DFT results

PtSn$_2$ (space group P2$_1$/c) was studied in DFT-r2SCAN, where its mean Bader charge (Pt) equals -1.17 e and its mean Bader charge (Sn) equals 0.59 e.
Within r2SCAN+rVV10, Mg$_2$Ga$_2$Se$_4$S (space group P-3m1) (at a temperature of 300 K) is found to have a cubic forces at classical thermal displacements percent of harmonic of 19, a four phonon percent of heat carrying phonons scattering of 9 and a tunnelling percent of conductivity of 3.
Ba$_3$OS$_2$ (space group C2/c) was studied in r2SCAN+rVV10, where its calculated band gap equals 3.1 eV.
Within r2SCAN+rVV10, La3AlCrSe7 (space group P1) (at 300 K) is found to have a cubic forces at classical thermal displacements percent of harmonic of 18, a four phonon percent of heat carrying phonons scattering of 10 and a tunnelling percent of conductivity of 36.
In$_2$SnBi$_2$ (space group C2/m) was studied in r2SCAN+rVV10, where its formation energy equals 0.1 eV per atom.
Within r2SCAN+rVV10, Cs$_3$YBi$_2$ (space group Ibam) is found to have a nearest neighbours (Y–Bi) of 3.10 Å and a nearest neighbours (Cs–Bi) of 3.85 Å.
Rb(UO$_2$)$_2$(C$_2$O$_4$)$_2$(OH)·2H$_2$O (space group P2$_1$/m) was studied in r2SCAN+U, where its calculated band gap equals 2.9 eV.
ScVO$_3$ (space group Ibca) was studied in r2SCAN+U+rVV10 (remark: the magnetic order is undecided), where its magnetic moment equals 0.4 μB per atom.
BaNiNpSe$_3$ (space group Cmcm) was studied in r2SCAN+rVV10, where its mean Bader charge (Ba) equals 1.42 e, its mean Bader charge (Ni) equals 0.22 e, its mean Bader charge (Np) equals 1.74 e and its mean Bader charge (Se) equals -1.13 e.
Within DFT-r2SCAN, Mg$_3$In$_{11}$ (space group Immm) is found to have a width of hyperbolic range of 0.00 eV and a mean interband ε2 from 800 to 2500 nm of 83.
A H interstitial defect in ZnSc$_2$Se$_4$ (space group Pnma) was studied in r2SCAN+rVV10, against HSE06's band edges, where its defect's donor level, below the conduction-band bottom equals 0.82 eV, its defect's acceptor level, above the valence-band top equals 1.23 eV, its defect's deepest level, from the nearer band edge equals 0.82 eV and its formation energy of interstitial H⁺ at the valence-band top equals 0.75 eV.
YGaSnSi (space group P4/mmm) ((110) in-plane biaxial strain of +3%) was studied in DFT-HSE06, where its density of states within about 0.2 eV of the Fermi level equals 0.335 states/eV per atom, its energy relative to the unstrained cell equals 18.61 meV/atom and its mean in-plane stress, positive in tension equals 4.347 GPa.
Within DFT-r2SCAN, CaMnZnH6 (space group P63/mmc) is found to have a field gradient Vzz (H) of 0.81 ×10²¹ V/m², a field gradient's asymmetry (H) of 0.41, a quadrupole coupling size (H) of 0.056 MHz and a highest NQR line (H) of 0.048 MHz.
Ca$_5$InGa$_2$ (space group I4/mcm) was studied in DFT-r2SCAN, where its width of hyperbolic range equals 0.00 eV and its mean interband ε2 from 800 to 2500 nm equals 25.
laitakarite (Bi$_4$Se$_3$) (space group R-3m) was studied in r2SCAN+rVV10, where its calculated band gap with spin-orbit coupling equals 0.00 eV.
Pd(AsF$_6$)$_2$ (space group P-1) was studied in r2SCAN+SOC (remark: The undoped crystal's own electrons and holes change the coefficient by 10 μV/K or more up to 10¹⁹ per cm³ at 600 K and up to 10²⁰ at 900 K, and the second set's often at heavier doping and lower temperature too. Those values, of which some even have their sign reversed, hang on the gap, and on giving electrons and holes the same relaxation time. r2SCAN usually makes a gap too narrow. HSE06 gives these bands a gap of 2.97 eV; The holes are so heavy that they may hop rather than move in bands, which the calculation assumes), where its undoped Seebeck coefficient with scattering by density of states (600 K) equals -861 μV/K and its undoped Seebeck coefficient with scattering by density of states (900 K) equals -599 μV/K.